Simulation summary

rock-salt rubidium chloride / r²SCAN / net magnetic moment: 0.00 μB/formula unit